DFT results

compound; symmetry; theory; result
NiRh2ZnC; P4/mmm; r2SCAN meta-GGA; "free-carrier plasma frequency 2.21 eV; root-mean-square Fermi velocity 4.40 ×10⁵ m/s; ρ·λ 47.5 ×10⁻¹⁶ Ω m²; smallest principal plasma frequency 2.04 eV; ħω_p (max) 2.53 eV; ρ0λ along the best axis 42.6 ×10⁻¹⁶ Ω m²"
Ta4GeC2; Cmcm; r2SCAN meta-GGA; "free-carrier plasma frequency 3.21 eV; root-mean-square Fermi velocity 3.95 ×10⁵ m/s; ρ·λ 19.9 ×10⁻¹⁶ Ω m²; smallest principal plasma frequency 2.89 eV; ħω_p (max) 3.63 eV; ρ0λ along the best axis 16.1 ×10⁻¹⁶ Ω m²"
HfIrPtZn; I-4m2; r2SCAN meta-GGA; "free-carrier plasma frequency 5.75 eV; root-mean-square Fermi velocity 8.68 ×10⁵ m/s; ρ·λ 13.1 ×10⁻¹⁶ Ω m²; smallest principal plasma frequency 3.48 eV; ħω_p (max) 8.66 eV; ρ0λ along the best axis 5.93 ×10⁻¹⁶ Ω m²"
YSc2Zr3N6; C2/m; r2SCAN meta-GGA; "free-carrier plasma frequency 5.89 eV; root-mean-square Fermi velocity 8.18 ×10⁵ m/s; ρ·λ 12.1 ×10⁻¹⁶ Ω m²; smallest principal plasma frequency 5.79 eV; ħω_p (max) 5.96 eV; ρ0λ along the best axis 11.7 ×10⁻¹⁶ Ω m²"
La2NiRh4Sn3; P-4m2; r2SCAN meta-GGA; "free-carrier plasma frequency 2.80 eV; root-mean-square Fermi velocity 3.18 ×10⁵ m/s; ρ·λ 21.8 ×10⁻¹⁶ Ω m²; smallest principal plasma frequency 1.89 eV; ħω_p (max) 3.16 eV; ρ0λ along the best axis 17.5 ×10⁻¹⁶ Ω m²"
Ir5B4; P6_3/mmc; r2SCAN meta-GGA; "free-carrier plasma frequency 4.77 eV; root-mean-square Fermi velocity 5.41 ×10⁵ m/s; ρ·λ 12.5 ×10⁻¹⁶ Ω m²; smallest principal plasma frequency 4.61 eV; ħω_p (max) 5.08 eV; ρ0λ along the best axis 10.5 ×10⁻¹⁶ Ω m²"
CrCo2; Cmcm; r2SCAN meta-GGA; "free-carrier plasma frequency 2.10 eV; root-mean-square Fermi velocity 1.69 ×10⁵ m/s; ρ·λ 21.4 ×10⁻¹⁶ Ω m²; smallest principal plasma frequency 1.82 eV; ħω_p (max) 2.41 eV; ρ0λ along the best axis 17.2 ×10⁻¹⁶ Ω m²"
Ba2MnPuSe5; Cmc2_1; r²SCAN+rVV10; "free-carrier plasma frequency 0.49 eV; root-mean-square Fermi velocity 1.12 ×10⁵ m/s; ρ·λ 317 ×10⁻¹⁶ Ω m²; smallest principal plasma frequency 0.13 eV; ħω_p (max) 0.59 eV; ρ0λ along the best axis 189 ×10⁻¹⁶ Ω m²"
Sr3PtAu3; C2/m; r2SCAN meta-GGA; "free-carrier plasma frequency 3.35 eV; root-mean-square Fermi velocity 5.56 ×10⁵ m/s; ρ·λ 26.2 ×10⁻¹⁶ Ω m²; smallest principal plasma frequency 2.84 eV; ħω_p (max) 4.06 eV; ρ0λ along the best axis 19.2 ×10⁻¹⁶ Ω m²"
Co2RuAl3; P4/mmm; r2SCAN meta-GGA; "free-carrier plasma frequency 4.24 eV; root-mean-square Fermi velocity 5.45 ×10⁵ m/s; ρ·λ 15.8 ×10⁻¹⁶ Ω m²; smallest principal plasma frequency 3.94 eV; ħω_p (max) 4.38 eV; ρ0λ along the best axis 14.6 ×10⁻¹⁶ Ω m²"
Hf2TiC3; P-3m1; r2SCAN meta-GGA; "free-carrier plasma frequency 3.71 eV; root-mean-square Fermi velocity 7.03 ×10⁵ m/s; ρ·λ 26.1 ×10⁻¹⁶ Ω m²; smallest principal plasma frequency 3.69 eV; ħω_p (max) 3.75 eV; ρ0λ along the best axis 25.3 ×10⁻¹⁶ Ω m²"
V6Ge5; Ibam; r2SCAN meta-GGA; "free-carrier plasma frequency 1.65 eV; root-mean-square Fermi velocity 1.64 ×10⁵ m/s; ρ·λ 32.9 ×10⁻¹⁶ Ω m²; smallest principal plasma frequency 1.17 eV; ħω_p (max) 2.02 eV; ρ0λ along the best axis 22.6 ×10⁻¹⁶ Ω m²"
Zn2InGa4; Immm; r2SCAN meta-GGA; "free-carrier plasma frequency 8.70 eV; root-mean-square Fermi velocity 12.3 ×10⁵ m/s; ρ·λ 8.40 ×10⁻¹⁶ Ω m²; smallest principal plasma frequency 8.49 eV; ħω_p (max) 9.08 eV; ρ0λ along the best axis 7.88 ×10⁻¹⁶ Ω m²"
RbAgMn2Br8; P-3; r²SCAN+U+rVV10; "free-carrier plasma frequency 0.51 eV; root-mean-square Fermi velocity 1.42 ×10⁵ m/s; ρ·λ 307 ×10⁻¹⁶ Ω m²; smallest principal plasma frequency 0.48 eV; ħω_p (max) 0.56 eV; ρ0λ along the best axis 306 ×10⁻¹⁶ Ω m²"
Hf6MoIn5; Cmmm; r2SCAN meta-GGA; "free-carrier plasma frequency 2.71 eV; root-mean-square Fermi velocity 3.13 ×10⁵ m/s; ρ·λ 22.5 ×10⁻¹⁶ Ω m²; smallest principal plasma frequency 2.64 eV; ħω_p (max) 2.74 eV; ρ0λ along the best axis 21.4 ×10⁻¹⁶ Ω m²"
CuInSn2; R3m; r2SCAN meta-GGA; "free-carrier plasma frequency 6.76 eV; root-mean-square Fermi velocity 11.3 ×10⁵ m/s; ρ·λ 12.6 ×10⁻¹⁶ Ω m²; smallest principal plasma frequency 6.15 eV; ħω_p (max) 7.04 eV; ρ0λ along the best axis 11.7 ×10⁻¹⁶ Ω m²"
Zr3Zn2Ga; Cmmm; r2SCAN meta-GGA; "free-carrier plasma frequency 3.36 eV; root-mean-square Fermi velocity 3.57 ×10⁵ m/s; ρ·λ 17.4 ×10⁻¹⁶ Ω m²; smallest principal plasma frequency 2.97 eV; ħω_p (max) 3.71 eV; ρ0λ along the best axis 14.1 ×10⁻¹⁶ Ω m²"
Ba2MgIn3; Fmmm; r2SCAN meta-GGA; "free-carrier plasma frequency 2.04 eV; root-mean-square Fermi velocity 3.89 ×10⁵ m/s; ρ·λ 48.9 ×10⁻¹⁶ Ω m²; smallest principal plasma frequency 1.79 eV; ħω_p (max) 2.27 eV; ρ0λ along the best axis 42.6 ×10⁻¹⁶ Ω m²"
KHgIn3; I4mm; r2SCAN meta-GGA; "free-carrier plasma frequency 5.32 eV; root-mean-square Fermi velocity 8.62 ×10⁵ m/s; ρ·λ 15.4 ×10⁻¹⁶ Ω m²; smallest principal plasma frequency 4.70 eV; ħω_p (max) 5.61 eV; ρ0λ along the best axis 14.0 ×10⁻¹⁶ Ω m²"
Co2As; P-62m; r2SCAN meta-GGA; "free-carrier plasma frequency 1.42 eV; root-mean-square Fermi velocity 1.87 ×10⁵ m/s; ρ·λ 51.3 ×10⁻¹⁶ Ω m²; smallest principal plasma frequency 1.18 eV; ħω_p (max) 1.81 eV; ρ0λ along the best axis 29.6 ×10⁻¹⁶ Ω m²"
Mg8Au2In; Imm2; r2SCAN meta-GGA; "free-carrier plasma frequency 5.59 eV; root-mean-square Fermi velocity 8.87 ×10⁵ m/s; ρ·λ 14.8 ×10⁻¹⁶ Ω m²; smallest principal plasma frequency 5.31 eV; ħω_p (max) 5.96 eV; ρ0λ along the best axis 13.2 ×10⁻¹⁶ Ω m²"
NbCo5Al4; P4/mmm; r2SCAN meta-GGA; "free-carrier plasma frequency 3.72 eV; root-mean-square Fermi velocity 4.36 ×10⁵ m/s; ρ·λ 17.4 ×10⁻¹⁶ Ω m²; smallest principal plasma frequency 2.71 eV; ħω_p (max) 4.14 eV; ρ0λ along the best axis 14.1 ×10⁻¹⁶ Ω m²"
AgIn4Sn4; I-42m; r2SCAN meta-GGA; "free-carrier plasma frequency 6.38 eV; root-mean-square Fermi velocity 9.27 ×10⁵ m/s; ρ·λ 11.9 ×10⁻¹⁶ Ω m²; smallest principal plasma frequency 6.21 eV; ħω_p (max) 6.46 eV; ρ0λ along the best axis 11.6 ×10⁻¹⁶ Ω m²"
LaYRu2Si2; P4mm; r2SCAN meta-GGA; "free-carrier plasma frequency 2.78 eV; root-mean-square Fermi velocity 2.82 ×10⁵ m/s; ρ·λ 19.5 ×10⁻¹⁶ Ω m²; smallest principal plasma frequency 2.55 eV; ħω_p (max) 3.18 eV; ρ0λ along the best axis 16.4 ×10⁻¹⁶ Ω m²"
Fe2Al3Si3; P2_1/c; r2SCAN meta-GGA; "free-carrier plasma frequency 1.90 eV; root-mean-square Fermi velocity 2.77 ×10⁵ m/s; ρ·λ 41.9 ×10⁻¹⁶ Ω m²; smallest principal plasma frequency 1.15 eV; ħω_p (max) 2.50 eV; ρ0λ along the best axis 27.2 ×10⁻¹⁶ Ω m²"
Ti8Mo2Ir; C2/m; r2SCAN meta-GGA; "free-carrier plasma frequency 2.97 eV; root-mean-square Fermi velocity 2.34 ×10⁵ m/s; ρ·λ 14.5 ×10⁻¹⁶ Ω m²; smallest principal plasma frequency 2.75 eV; ħω_p (max) 3.13 eV; ρ0λ along the best axis 12.8 ×10⁻¹⁶ Ω m²"
Cr3RuRh2; P4/mmm; r2SCAN meta-GGA; "free-carrier plasma frequency 4.80 eV; root-mean-square Fermi velocity 3.24 ×10⁵ m/s; ρ·λ 7.76 ×10⁻¹⁶ Ω m²; smallest principal plasma frequency 4.44 eV; ħω_p (max) 4.97 eV; ρ0λ along the best axis 7.28 ×10⁻¹⁶ Ω m²"
Ba3Rh2Al3; Pnma; r2SCAN meta-GGA; "free-carrier plasma frequency 1.69 eV; root-mean-square Fermi velocity 2.49 ×10⁵ m/s; ρ·λ 46.0 ×10⁻¹⁶ Ω m²; smallest principal plasma frequency 1.14 eV; ħω_p (max) 2.04 eV; ρ0λ along the best axis 33.4 ×10⁻¹⁶ Ω m²"
MnRhSi; Ima2; r2SCAN meta-GGA; "free-carrier plasma frequency 2.70 eV; root-mean-square Fermi velocity 3.80 ×10⁵ m/s; ρ·λ 27.8 ×10⁻¹⁶ Ω m²; smallest principal plasma frequency 1.87 eV; ħω_p (max) 3.74 eV; ρ0λ along the best axis 14.3 ×10⁻¹⁶ Ω m²"
Nb3CoAl2C; Fd-3m; r2SCAN meta-GGA; "free-carrier plasma frequency 2.10 eV; root-mean-square Fermi velocity 2.17 ×10⁵ m/s; ρ·λ 26.7 ×10⁻¹⁶ Ω m²; degree of transport spin polarisation -5 %"
LaCoRhP2; I-4m2; r2SCAN meta-GGA; "free-carrier plasma frequency 3.40 eV; root-mean-square Fermi velocity 3.98 ×10⁵ m/s; ρ·λ 18.4 ×10⁻¹⁶ Ω m²; smallest principal plasma frequency 3.39 eV; ħω_p (max) 3.43 eV; ρ0λ along the best axis 16.9 ×10⁻¹⁶ Ω m²"
La2Pd15Au2; R-3m; r2SCAN meta-GGA; "free-carrier plasma frequency 2.87 eV; root-mean-square Fermi velocity 2.22 ×10⁵ m/s; ρ·λ 15.9 ×10⁻¹⁶ Ω m²; smallest principal plasma frequency 2.73 eV; ħω_p (max) 2.94 eV; ρ0λ along the best axis 15.5 ×10⁻¹⁶ Ω m²"